First-principles data

Formula, Space group, System, Functional, Remark, Result
Yb2(C2O4)(HPO3)2·4H2O, P-1, -, r2SCAN, -, magnetisation μ_0M 0.077 T
Zr2CoIrSb2, Pm, -, r2SCAN, -, C11 256 GPa; C12 100 GPa; C13 103 GPa; C22 253 GPa; C23 102 GPa; C33 254 GPa
Ag2BiSbO4, "C2, monoclinic", -, LDA, doubtful: it relaxed to a cell whose proportions differ from the given one's by over 8%, electron effective mass m* 0.61 m₀
Mg5NbIr6, "Immm, orthorhombic", -, r2SCAN, -, C44 112 GPa; C55 67.1 GPa; C66 108 GPa
thiospinel Co2FeS4, -, evaluated at temperature T = 300 K, r2SCAN, -, frequency below which phonons contribute 50% of κ_L in 100 nm grains 97 cm^-1; frequency below which phonons contribute 90% of κ_L in 100 nm grains 238 cm^-1
TeSe2O6, "R3, rhombohedral", -, r²SCAN+rVV10, -, exfoliation energy per unit area 17.2 meV/Å^2; exfoliation energy 42 meV per atom; single-layer ionisation potential 4.77 eV; monolayer EA 2.64 eV
YCu2, "Imma, orthorhombic", -, r2SCAN, -, one-dimensional rms displacement of Y atoms at 298 K 0.103 Å; one-dimensional rms displacement of Cu atoms at 298 K 0.109 Å
Mg6NiFeO8, "Pmmm, orthorhombic", -, r2SCAN, -, Néel temperature 417 K; mean-field estimate of the ordering temperature 586 K; Weiss temperature -490 K; energy width of the spin-wave spectrum 189 meV; highest magnon speed 36 km/s
MgCoP, "Pnma, orthorhombic", -, r2SCAN, -, absolute value of the nuclear quadrupole coupling constant of cobalt 52.9 MHz; highest-frequency Co NQR line 10.7 MHz; V_zz(P) 2.18 ×10²¹ V/m²; P-site field-gradient asymmetry parameter 0.46
SnGeTe2, R3m, -, r²SCAN+rVV10, -, mean atomic volume 31.2 Å^3/atom
Sc6FeIn2, "P-62m, hexagonal", -, r2SCAN, -, E_f -0.30 eV per atom
Bi3AlTe6, "Cmc21, orthorhombic", -, r²SCAN+rVV10 shifted to the HSE06 gap, -, long-wavelength limit of the optical refractive index n_∞ 4.47; high-frequency relative permittivity 20.0; refractive index at a wavelength of 589 nm 5.32; zero-frequency electronic birefringence Δn(0) 0.519; birefringence Δn at 589 nm 0.270; photon energy hν at the 1 per micron onset of direct absorption 1.02 eV